First-principles data

crystal  symmetry  method  remark  result
CrMo2Pd6Zn3  No. 65  SevenNet-l3i5 (machine-learned potential)  not the ground state; doubtful: it relaxed to a cell whose proportions differ from the given one's by over 8%  unit cell volume 357.9 Å³; number of atoms in the cell 24
Li6NAs  No. 187  PBEsol  -  unit cell volume (Z = 1) 97.95 Å³
Cu3Ag  No. 139  r²SCAN  -  unit cell volume 103.5 Å³; number of atoms in the cell 8
MgTi2Pd8  No. 12  r²SCAN  -  unit cell volume 334.0 Å³; number of atoms in the cell 22
La2MgGe2  No. 127  r²SCAN  -  unit cell volume 261.5 Å³; number of atoms in the cell 10
In2MnTeO8  No. 65  PBEsol  -  unit cell volume 281.4 Å³; number of formula units Z 2
PtTaNbS4Se2  No. 8  HSE06+D3(BJ)  -  unit cell volume 338.1 Å³; number of atoms in the cell 18
HfZr5Se6  No. 189  TM  -  unit cell volume 266.6 Å³; number of formula units Z 1; volume per atom 22.22 Å³
wurtzite SiGe  -  MS2  -  unit cell volume 85.54 Å³; number of formula units Z 2
LiFeAs  No. 129  PET-OMat-S (machine-learned potential)  -  unit cell volume (6 atoms) 86.91 Å³; volume per atom 14.49 Å³
YCu2Sn2  No. 129  HSE06  -  unit cell volume 204.6 Å³; number of atoms in the cell 10
Zr3C  No. 167  r²SCAN  -  unit cell volume (hexagonal axes, Z = 6) 457.6 Å³
NiAgTe  No. 129  PBEsol  -  unit cell volume 107.6 Å³; number of atoms in the cell 6
Ba3VSe5  No. 140  r2SCAN+rVV10  -  unit cell volume (Z = 4) 1080 Å³
B2 TiCo  Pm-3m  MEAM (force field)  -  unit cell volume 24.93 Å³; number of atoms in the cell 2; volume per atom 12.47 Å³
Na2InTi(PO4)3  No. 9  r²SCAN  -  unit cell volume 975.1 Å³; number of formula units Z 4; volume per atom 12.83 Å³